Calculated properties

Cs2CrCl6 in I4/mmm, gap: HSE06, wavelength: 589, thickness: 500 | an independent-particle absorption spectrum (r2SCAN+rVV10, shifted to HSE06's gap) | calculated height of the onset of absorption above the band gap 0.21 eV | spread of the onset of absorption between polarisations 0.31 eV | absorption coefficient at 589 nm 2.03 per μm | limiting solar efficiency of a film 500 nm thick 24.0 % | refractive index at 589 nm 1.88 | birefringence at 589 nm 0.029
YBrF in P4/nmm, tetragonal | r2SCAN+rVV10 | density 5.21 g/cm³ | energy above competing phases 309 meV/atom | cohesive energy 4.93 eV/atom | states at Fermi level 0.36 per eV per atom
PdHg2 in P4/mmm, tetragonal | PET-OMAD-S (machine-learned potential) | elastic constant C44 32.68 GPa | Poisson's ratio (Hill average) 0.357 | longitudinal speed of sound in a polycrystal 3.009 km/s | transverse speed of sound in a polycrystal 1.418 km/s | elastic Debye temperature 170.7 K
La3PdBr3 in I4132, cubic | a learned potential, at 300 K with vibrations, on a structure that the potential relaxed and DFT didn't | volume at 300 K with vibrations by a learned potential 31.86 Å³ per atom
Y2MnFe2Si5 in P4/mnc, tetragonal | PBEsol | density 5.59 g/cm³ | states at Fermi level 0.45 per eV per atom
LiSrBiTe in I4/mmm, tetragonal | PBE | formation energy -1.03 eV per atom
SrAl2Si2 in I4/mmm, tetragonal | r2SCAN | formation energy -0.29 eV per atom
U2Ir5PdB2 in P4/mmm, tetragonal | r2SCAN+rVV10 | largest atomic moment 2.31 μB | magnetisation 0.33 T | size of the spin polarisation at Fermi level 60 % | lead of parallel spins over the best other order 16 meV per magnetic atom